formula & symmetry & functional & result \\
\hline
B$_3$N$_2$P & C222 & DFT-r2SCAN & unit-cell volume 185.9 Å³; number of atoms in the cell 24; volume per atom 7.746 Å³ \\
thallium(III) chloride (TlCl$_3$) & C2/m & r2SCAN+rVV10 & unit cell volume (Z = 4) 442.6 Å³ \\
Si$_2$TiV & Pmmm & DFT-r2SCAN & volume of the unit cell 54.24 Å³; number of formula units Z 1 \\
MnRhZr$_2$ & P4/mmm & DFT-r2SCAN & unit-cell volume 71.32 Å³; number of formula units Z 1; volume per atom 17.83 Å³ \\
CrB-type scandium monosilicide & - & DFT-PBE & cell volume (8 atoms) 145.4 Å³ \\
CuGeZr & P4/nmm & DFT-r2SCAN & unit-cell volume 97.62 Å³; number of atoms in the cell 6 \\
IrPt & I41/amd & vdW-DF2 & conventional cell volume 132.5 Å³; number of formula units Z 4 \\
Al$_7$Ti & Fm$\bar{3}$m & WC & unit cell volume (32 atoms) 510.7 Å³ \\
CaPdAg4 & F-43m & DFT-r2SCAN & unit cell volume (Z = 4) 460.6 Å³ \\
rock-salt zinc telluride & Fm$\bar{3}$m & DFT-PBE & cell volume 192.5 Å³; number of formula units Z 4 \\
FeRuSb$_2$V$_2$ & Pm & DFT-r2SCAN & volume of the unit cell (24 atoms) 415.4 Å³ \\
zinc-blende CdTe & F-43m & DFT-r2SCAN & volume of the conventional unit cell (8 atoms) 282.0 Å³ \\
FeIn2SiSe6 & P-4 & r2SCAN+rVV10 & cell volume (80 atoms) 2125 Å³ \\
GeIMgY & P3m1 & DFT-r2SCAN & unit-cell volume 126.8 Å³; number of atoms in the cell 4 \\
chromium(III) selenide (Cr$_2$Se$_3$) & R$\bar{3}$c & PET-OMat-S (machine-learned potential) & unit-cell volume (hexagonal axes, 30 atoms) 603.4 Å³; volume per atom 20.11 Å³ \\
F$_5$GeLi & C2/c & DFT-r2SCAN & cell volume 341.9 Å³; number of atoms in the cell 28; volume per atom 12.21 Å³ \\
MgNi$_2$ & Fd$\bar{3}$m & DFT-r2SCAN & cell volume V 306.5 Å³; number of formula units Z 8; volume per atom 12.77 Å³ \\
elpasolite F$_6$FeKRb$_2$ & - & PET-OMat-S (machine-learned potential) & unit-cell volume 735.4 Å³; number of formula units Z 4; volume per atom 18.38 Å³ \\
L10 PdZn & P4/mmm & DFT-PBE & unit-cell volume 28.75 Å³; number of atoms in the cell 2 \\
O$_8$Rh$_2$SbTa & Imm2 & DFT-r2SCAN & unit cell volume 265.4 Å³; number of formula units Z 2; volume per atom 11.06 Å³ \\
Al$_4$Ga$_3$I$_{16}$Tl & P2 & DFT-r2SCAN & unit cell volume 1014 Å³; number of formula units Z 1 \\
Ba2ZrTiSe6 & Pmm2 & AM05 & cell volume 269.7 Å³; number of formula units Z 1 \\
Ni$_5$Pd$_2$Pt$_2$ & C2/m & PET-OMat-S (machine-learned potential) & volume of the unit cell 233.7 Å³; number of formula units Z 2; volume per atom 12.98 Å³ \\
InPt$_2$SrZn & I$\bar{4}$m2 & r2SCAN+SOC & unit-cell volume 213.4 Å³; number of formula units Z 2 \\